DFT results

HfWO5 in Pmn2_1 by MACE-MPA-0 (machine-learned potential) -> unit cell volume (14 atoms) 206.3 Å³
CsAuO in I4/mmm by r²SCAN -> unit cell volume 648.5 Å³, number of atoms in the cell 24
cubic Sc3In by MACE-MPA-0 (machine-learned potential) -> unit cell volume (4 atoms) 93.87 Å³
GeSnS3Se in Pm by rVV10 -> unit cell volume 136.7 Å³, number of atoms in the cell 6
Pd2P4S11O in P2 by PBEsol -> unit cell volume (18 atoms) 374.8 Å³
cubic lead fluoride by r²SCAN -> unit cell volume 208.0 Å³, number of formula units Z 4
WSi5C6 in P3m1 by r²SCAN -> unit cell volume 129.2 Å³, number of atoms in the cell 12
La2Br4ICl in Amm2 by r2SCAN+D4 -> unit cell volume 518.9 Å³, number of atoms in the cell 16
MgV2O2F8 in C2/m by HSE06+D3(BJ) -> unit cell volume (Z = 2) 364.2 Å³
K3PdCl5 in P4/mbm by r2SCAN+rVV10 -> unit cell volume 485.3 Å³, number of atoms in the cell 18
C21H16O2S in P1 by r2SCAN+rVV10 -> unit cell volume (Z = 2) 783.2 Å³
Cs3AgO in P6_3/mmc by PBEsol -> unit cell volume 383.9 Å³, number of atoms in the cell 10